First-principles data

formula  space group  theory  remark  result
BaSbSe2F  P4/nmm, No. 129  optB86b-vdW  -  cell volume V 260.2 Å³; number of atoms in the cell 10
Mn7Rh2  C2/m, No. 12  r2SCAN  -  cell volume V 255.2 Å³; number of formula units Z 2
SnSiO4  C222_1, No. 20  PBE+D3(BJ)  doubtful: it relaxed to a cell whose proportions differ from the given one's by over 8%  cell volume V 341.3 Å³; number of formula units Z 4
Ta3Mo2  R-3m, No. 166  optB88-vdW  -  cell volume V (hexagonal axes) 256.6 Å³; number of formula units Z 3; volume per atom 17.11 Å³